Computed values

compound & space group & theory & remark & result \\
\hline
Sr2FeAlO6 & P4/mmm & r2SCAN+U & - & total magnetic moment 4.13 μB per formula unit \\
Y$_{3}$CoNi & No. 12 & r2SCAN meta-GGA & - & total magnetic moment 0.00 μB per formula unit \\
Na$_{4}$Fe$_{3}$O$_{6}$ & No. 12 & r2SCAN meta-GGA & - & total spin moment 0.00 μB/formula unit \\
Mg$_{4}$Cu$_{3}$Zn$_{11}$ & No. 12 & r2SCAN meta-GGA & - & magnetic moment 0.00 μB/formula unit \\
ScFeC$_{2}$ & No. 38 & HSE03 & other calculations of this phase find no net moment & magnetic moment 2.08 μB/formula unit \\
Ti2Fe3Si & P63/mmc & r2SCAN meta-GGA & - & total magnetic moment 4.04 μB/formula unit \\
Be$_{2}$GeSiAs$_{4}$ & No. 82 & r2SCAN meta-GGA & - & net moment 0.00 μB/formula unit \\
Co5CuAl6 & Cmmm & GGA-PBEsol & other calculations of this phase find no net moment & total magnetic moment 0.59 μB per formula unit \\
TiFePt2 & I4/mmm & HSE12s & - & net moment 3.54 μB/formula unit \\
KLiMgTe2 & P2/m & r2SCAN meta-GGA & - & net moment 0.00 μB/formula unit \\
Rh$_{9}$H & No. 139 & r2SCAN meta-GGA & - & total spin moment per formula unit 0.00 μB \\
HoScPd & No. 62 & r2SCAN meta-GGA & 4f moments left out & net moment per formula unit 0.00 μB \\